Simulation summary

Calculations on Se2S (No. 4) with r2SCAN with spin–orbit coupling yield an intrinsic carrier density at 900 K of 1.6e+16 per cm³.

Calculations on WMg2O5 (No. 63) with DFT-r2SCAN yield a high-frequency dielectric constant ε∞ of 3.86, a refractive index (RI) of 1.96, a refractive index anisotropy (Δn) of 0.138, a normal-incidence reflectivity from ε∞ of 0.106, an electronic polarisability of 11.1 Å³ per formula unit and a highest LO frequency of the IR-active modes of 916 cm⁻¹.

With DFT-r2SCAN, we obtain for NbSc2O5 (No. 1) a mass density of 4.61 g/cm3, an energy relative to the most stable decomposition products of 89 meV/atom and an atomization energy per atom of 6.98 eV atom⁻¹.

With vdW-DF2, we obtain for α-silver orthovanadate an E_form of -1.4 eV atom⁻¹.

Calculations on Al9Ir2Ca (No. 191) with DFT-r2SCAN yield a principal EFG component Vzz at the Ca site of -0.89 ×10²¹ V/m², a η of the EFG at Ca of 0.00, an absolute value of the nuclear quadrupole coupling constant of calcium of 0.874 MHz and a highest Ca NQR frequency of 0.187 MHz.

Calculations on ordered Cd0.25Mg0.25Zn0.5Te (No. 82) with evGW0@PBEsol yield a calculated minimum direct energy gap of 2.332 eV.

Calculations on Fe4O3F5 (No. 63) (T = 600 K) with r2SCAN+U yield a median heat-carrier MFP of 7.8 nm, a median speed of heat-carrying phonons of 3.2 km/s and a median τph (heat carriers) of 1.9 ps.

With DFT-HSE06, we obtain for Pb2Cd2ZnSe5 (Cm) a calculated VBM–CBM gap of 1.9 eV.

With r2SCAN+U, we obtain for V2Cr3Mn3O16 (No. 1) a K/G of 1.73, a speed of sound (longitudinal) of 7.08 km/s, a transverse elastic wave velocity vt of 4.05 km/s, an average sound velocity of 4.50 km/s, a ΘD of 612 K and a κL,min of 1.8 W/m·K.

Calculations on Be8CoTi3 (No. 160) with DFT-r2SCAN yield a magnetic moment of 0.2 μ_B/atom.

Calculations on the crystalline TiV/a-Al2O3 interface with r2SCAN with HSE06 band edges (remark: a learned potential made the glass; doubtful) yield a p-type SBH of 4.744 eV.

Calculations on Al3Co2Y (No. 191) with DFT-r2SCAN yield a bulk modulus of 116 GPa.

With DFT-r2SCAN, we obtain for CaPd4Si4 (P42/nmc) a principal EFG component Vzz at the Ca site of -0.31 ×10²¹ V/m², a η of the EFG at Ca of 0.00, an absolute value of the nuclear quadrupole coupling constant of calcium of 0.309 MHz, a highest Ca NQR frequency of 0.066 MHz, a principal EFG component Vzz at the Pd site of 1.13 ×10²¹ V/m² and a η of the EFG at Pd of 0.54.

Calculations on Al8MgY3 (No. 156) with DFT-r2SCAN yield an absorption cross section per unit volume of a small sphere in water from 400 to 700 nm of 11 μm²/μm³ and an absorption cross section per unit volume of a small sphere in water from 700 to 1350 nm of 4.4 μm²/μm³.

With DFT-r2SCAN, we obtain for Ag2IrY3 (No. 164) a shortest Y–Ag distance of 3.02 angstrom and a shortest Y–Ir distance of 3.02 angstrom.

Calculations on Fr2PbI2Cl2 (I4/mmm) with r2SCAN+rVV10 yield an energy above the convex hull of 0.0 meV/atom, a mass density of 5.28 g/cm3 and a formation energy with SOC of -1.607 eV atom⁻¹.